crystal	space group	case	method	remark	result
InGaZnO4	No. 10	nitrogen–lithium defect pair (N_O–Li_Zn), chemically ordered alloy	HSE06	N_O(+4) may not be converged	binding energy Eb for (Li_Zn–N_O)^{+3} formed from Li_Zn^{-1} + N_O^{+4} (energy released on pairing) 0.93 eV
HfO2	Pca21	Si on Hf's site next to a vacancy of O	HSE06	-	binding energy Eb for (Si_Hf–Vac_O)^{+2} formed from Si_Hf^{0} + Vac_O^{+2} (energy released on pairing) 1.40 eV; binding energy Eb for (Si_Hf–Vac_O)^{+1} formed from Si_Hf^{0} + Vac_O^{+1} (energy released on pairing) 1.05 eV; binding energy Eb for (Si_Hf–Vac_O)^{0} formed from Si_Hf^{0} + Vac_O^{0} (energy released on pairing) 0.64 eV; binding energy Eb for (Si_Hf–Vac_O)^{-1} formed from Si_Hf^{-1} + Vac_O^{0} (energy released on pairing) 0.88 eV; binding energy Eb for (Si_Hf–Vac_O)^{-2} formed from Si_Hf^{-2} + Vac_O^{0} (energy released on pairing) 0.94 eV; binding energy Eb for (Si_Hf–Vac_O)^{-3} formed from Si_Hf^{-2} + Vac_O^{-1} (energy released on pairing) 1.06 eV
Si-I	-	chromium–gallium defect pair (Cr_i–Ga_Si)	HSE06	-	binding energy Eb for EF at the VBM (energy released on pairing) 0.86 eV; binding energy Eb for EF at midgap (energy released on pairing) 0.60 eV; binding energy Eb for EF at the CBM (energy released on pairing) 0.60 eV; binding energy Eb for neutral defects (energy released on pairing) 1.73 eV
zircon-type HfSiO4	-	titanium–aluminum defect pair (Ti_Hf–Al_Si)	PBE0	-	binding energy Eb for (Al_Si–Ti_Hf)^{+2} formed from Al_Si^{+1} + Ti_Hf^{+1} (energy released on pairing) 0.35 eV; binding energy Eb for (Al_Si–Ti_Hf)^{+1} formed from Al_Si^{+1} + Ti_Hf^{0} (energy released on pairing) 0.35 eV; binding energy Eb for (Al_Si–Ti_Hf)^{0} formed from Al_Si^{0} + Ti_Hf^{0} (energy released on pairing) 0.25 eV; binding energy Eb for (Al_Si–Ti_Hf)^{-1} formed from Al_Si^{-1} + Ti_Hf^{0} (energy released on pairing) 0.19 eV; binding energy Eb for (Al_Si–Ti_Hf)^{-2} formed from Al_Si^{-1} + Ti_Hf^{-1} (energy released on pairing) -0.35 eV; binding energy Eb for (Al_Si–Ti_Hf)^{-3} formed from Al_Si^{-1} + Ti_Hf^{-2} (energy released on pairing) -0.76 eV
baddeleyite (ZrO2)	-	titanium–strontium defect pair (Ti_Zr–Sr_Zr)	HSE06	-	binding energy Eb for (Sr_Zr–Ti_Zr)^{-2} formed from Sr_Zr^{-2} + Ti_Zr^{0} (energy released on pairing) 0.51 eV; binding energy Eb for (Sr_Zr–Ti_Zr)^{-3} formed from Sr_Zr^{-2} + Ti_Zr^{-1} (energy released on pairing) -0.13 eV
hexagonal La2O3	-	hydrogen–vacancy defect pair (H_i–Vac_O)	PBE0	-	binding energy Eb for (Vac_O–H_i)^{+3} formed from Vac_O^{+2} + H_i^{+1} (energy released on pairing) -0.33 eV; binding energy Eb for (Vac_O–H_i)^{-3} formed from Vac_O^{-2} + H_i^{-1} (energy released on pairing) 0.22 eV
sapphire (Al2O3)	-	oxygen divacancy (Vac_O–Vac_O)	PBE0	v_O–v_O(-4) may not be converged; the host may rearrange around v_O–v_O(-4)	binding energy Eb for (Vac_O–Vac_O)^{-4} formed from Vac_O^{-2} + Vac_O^{-2} (energy released on pairing) 1.12 eV
wurtzite ZnO	P63mc	F on O's site next to Na on Zn's site	PBE0	a level of Na_Zn may be missing	binding energy Eb for (F_O–Na_Zn)^{0} formed from F_O^{+1} + Na_Zn^{-1} (energy released on pairing) 0.95 eV
argutite (GeO2)	-	nitrogen–aluminum defect pair (N_O–Al_Ge)	r2SCAN	-	binding energy Eb for (Al_Ge–N_O)^{-1} formed from Al_Ge^{-1} + N_O^{0} (energy released on pairing) -0.22 eV; binding energy Eb for (Al_Ge–N_O)^{-2} formed from Al_Ge^{-1} + N_O^{-1} (energy released on pairing) -0.99 eV
β-Si3N4	No. 176	boron–aluminum defect pair (B_Si–Al_Si)	HSE06	the host may rearrange around Al_Si–B_Si(+1)	binding energy Eb for (Al_Si–B_Si)^{+1} formed from Al_Si^{0} + B_Si^{0} + h⁺ (energy released on pairing) 1.03 eV
cubic diamond (C)	-	silicon–aluminum defect pair (Si_C–Al_C)	HSE06	-	binding energy Eb for EF at the VBM (energy released on pairing) 1.14 eV; binding energy Eb for EF at midgap (energy released on pairing) -3.16 eV; binding energy Eb for EF at the CBM (energy released on pairing) -3.47 eV; binding energy Eb for neutral defects (energy released on pairing) -1.38 eV
bixbyite In2O3	-	tungsten–silicon defect pair (W_In–Si_In)	HSE06	-	binding energy Eb for (Si_In–W_In)^{+4} formed from Si_In^{+1} + W_In^{+3} (energy released on pairing) -0.05 eV
2H-AlN	-	oxygen–carbon defect pair (O_N–C_N)	HSE06	-	binding energy Eb for EF at midgap (energy released on pairing) 0.64 eV; binding energy Eb for EF at the CBM (energy released on pairing) -0.21 eV; binding energy Eb for neutral defects (energy released on pairing) 4.26 eV
CaF2	No. 225	hydrogen–hydrogen defect pair (H_i–H_i)	HSE06	-	binding energy Eb for (H_i–H_i)^{+2} formed from H_i^{+1} + H_i^{+1} (energy released on pairing) -0.45 eV; binding energy Eb for (H_i–H_i)^{0} formed from H_i^{-1} + H_i^{+1} (energy released on pairing) 3.74 eV; binding energy Eb for (H_i–H_i)^{-2} formed from H_i^{-1} + H_i^{-1} (energy released on pairing) -0.15 eV
HfZrO4	No. 7	hydrogen–vacancy defect pair (H_i–Vac_Hf), chemically ordered alloy	HSE06	the host may rearrange around v_Hf–H_i(0); v_Hf(0) can rearrange into a lower defect; the host may rearrange around v_Hf(0); v_Hf can rearrange into a lower defect	binding energy Eb for neutral defects (energy released on pairing) 5.18 eV
anatase TiO2	No. 141	yttrium–niobium defect pair (Y_Ti–Nb_Ti)	r2SCAN	-	binding energy Eb for (Nb_Ti–Y_Ti)^{+1} formed from Nb_Ti^{+1} + Y_Ti^{0} (energy released on pairing) 0.03 eV; binding energy Eb for (Nb_Ti–Y_Ti)^{0} formed from Nb_Ti^{+1} + Y_Ti^{-1} (energy released on pairing) 0.08 eV
wurtzite GaN	-	scandium–iron defect pair (Sc_Ga–Fe_Ga)	r2SCAN	-	binding energy Eb for (Fe_Ga–Sc_Ga)^{0} formed from Fe_Ga^{0} + Sc_Ga^{0} (energy released on pairing) 0.06 eV; binding energy Eb for (Fe_Ga–Sc_Ga)^{-1} formed from Fe_Ga^{-1} + Sc_Ga^{0} (energy released on pairing) 0.13 eV
β-SiC	-	vacancy–aluminum defect pair (Vac_C–Al_Si)	HSE06	Al_Si(0) may not be converged	binding energy Eb for EF at the VBM (energy released on pairing) 1.37 eV; binding energy Eb for neutral defects (energy released on pairing) 2.85 eV
zinc blende SiGe	-	silicon divacancy (Vac_Si–Vac_Si), chemically ordered alloy	HSE06	v_Si–v_Si(-2) can rearrange into a lower defect; v_Si–v_Si can rearrange into a lower defect	binding energy Eb for EF at the CBM (energy released on pairing) -0.21 eV
β-Ga2O3	C2/m	In on Ga's site next to interstitial Ga	PBE0	-	binding energy Eb for (In_Ga–Ga_i)^{+3} formed from In_Ga^{0} + Ga_i^{+3} (energy released on pairing) 0.17 eV; binding energy Eb for (In_Ga–Ga_i)^{+1} formed from In_Ga^{0} + Ga_i^{+1} (energy released on pairing) 0.23 eV
zinc-blende GaAs	F-43m	In on Ga's site next to a vacancy of As	HSE06	v_As can rearrange into a lower defect	binding energy Eb for (In_Ga–Vac_As)^{+1} formed from In_Ga^{0} + Vac_As^{+1} (energy released on pairing) 0.62 eV; binding energy Eb for (In_Ga–Vac_As)^{-1} formed from In_Ga^{0} + Vac_As^{-1} (energy released on pairing) 0.51 eV; binding energy Eb for (In_Ga–Vac_As)^{-2} formed from In_Ga^{0} + Vac_As^{-1} + e⁻ (energy released on pairing) 0.55 eV
rhombohedral LaAlO3	-	oxygen–aluminum divacancy (Vac_O–Vac_Al)	r2SCAN	the host may rearrange around v_Al–v_O(+2); a level of v_Al–v_O may be missing	binding energy Eb for (Vac_Al–Vac_O)^{+2} formed from Vac_Al^{0} + Vac_O^{+2} (energy released on pairing) 1.66 eV
C-type Sc2O3	-	vacancy–silicon defect pair (Vac_Sc–Si_Sc)	HSE06	the host may rearrange around Si_Sc–v_Sc(+3); the host may rearrange around v_Sc(+2); a lower state of v_Sc(+2) may be missing	binding energy Eb for Fermi level at the host's own trapped hole's level (energy released on pairing) 0.87 eV
rutile SnO2	P42/mnm	Zn on Sn's site next to Zn on Sn's site	HSE06	Zn_Sn–Zn_Sn(-4) may not be converged	binding energy Eb for EF at the CBM (energy released on pairing) -1.52 eV
cubic Y2O3	Ia-3	Ge on Y's site next to N on O's site	PBE0	-	binding energy Eb for (Ge_Y–N_O)^{+4} formed from Ge_Y^{+1} + N_O^{+3} (energy released on pairing) 1.25 eV; binding energy Eb for (Ge_Y–N_O)^{+3} formed from Ge_Y^{+1} + N_O^{+2} (energy released on pairing) 1.17 eV; binding energy Eb for (Ge_Y–N_O)^{+1} formed from Ge_Y^{+1} + N_O^{0} (energy released on pairing) 1.02 eV; binding energy Eb for (Ge_Y–N_O)^{0} formed from Ge_Y^{+1} + N_O^{-1} (energy released on pairing) 1.37 eV; binding energy Eb for (Ge_Y–N_O)^{-2} formed from Ge_Y^{-1} + N_O^{-1} (energy released on pairing) 0.46 eV
zinc blende ZnS	-	chlorine–chlorine defect pair (Cl_S–Cl_S)	HSE06	-	binding energy Eb for (Cl_S–Cl_S)^{+2} formed from Cl_S^{+1} + Cl_S^{+1} (energy released on pairing) -0.44 eV
tungstenite (WS2)	No. 194	oxygen–chlorine defect pair (O_S–Cl_S)	HSE06	-	binding energy Eb for (Cl_S–O_S)^{+1} formed from Cl_S^{+1} + O_S^{0} (energy released on pairing) 0.07 eV; binding energy Eb for (Cl_S–O_S)^{0} formed from Cl_S^{0} + O_S^{0} (energy released on pairing) 0.12 eV
zinc-blende InP	F-43m	Mg on In's site next to interstitial H	r2SCAN	-	binding energy Eb for (Mg_In–H_i)^{0} formed from Mg_In^{-1} + H_i^{+1} (energy released on pairing) 0.63 eV
alpha-quartz SiO2	P3221	Al on Si's site next to Mg on Si's site	HSE06	the host may rearrange around Al_Si–Mg_Si(+2); the host may rearrange around Mg_Si(+1); a lower state of Mg_Si(+1) may be missing	binding energy Eb for EF at the VBM (energy released on pairing) 1.99 eV
hexagonal BN	-	vacancy–aluminum defect pair (Vac_N–Al_B)	HSE06	-	binding energy Eb for (Al_B–Vac_N)^{+1} formed from Al_B^{0} + Vac_N^{+1} (energy released on pairing) 2.50 eV; binding energy Eb for (Al_B–Vac_N)^{0} formed from Al_B^{0} + Vac_N^{0} (energy released on pairing) 3.10 eV
CuAu-I ordered InGaAs2	No. 115	carbon–beryllium defect pair (C_As–Be_Ga), chemically ordered alloy	HSE06	-	binding energy Eb for (Be_Ga–C_As)^{-2} formed from Be_Ga^{-1} + C_As^{-1} (energy released on pairing) -0.49 eV
zinc blende ZnSe	No. 216	vacancy–lithium defect pair (Vac_Se–Li_Zn)	HSE06	-	binding energy Eb for EF at the VBM (energy released on pairing) 0.99 eV; binding energy Eb for EF at midgap (energy released on pairing) 0.99 eV; binding energy Eb for EF at the CBM (energy released on pairing) 0.44 eV; binding energy Eb for neutral defects (energy released on pairing) 1.65 eV